Simulation summary

## germanium disulphide (GeS2) (No. 186), fixed TiS2 cell
rVV10 results
remark: without LO-TO splitting
highest phonon wavenumber at q = 0 (without LO–TO splitting): 388 cm⁻¹

## ordered Si0.125Ge0.875P2 (No. 148)
PET-OMat-S (machine-learned potential) results
remark: without LO-TO splitting
highest phonon wavenumber at q = 0 (without LO–TO splitting): 469 cm⁻¹

## manganese distannide (MnSn2) (No. 123)
PET-OMat-S (machine-learned potential) results
remark: not the ground state; without LO-TO splitting
highest phonon wavenumber at q = 0 (without LO–TO splitting): 184 cm⁻¹

## RbCdAsBr3Cl3 (P1)
PET-OMAD-S (machine-learned potential) results
remark: without LO-TO splitting
highest phonon wavenumber at q = 0 (without LO–TO splitting): 236 cm⁻¹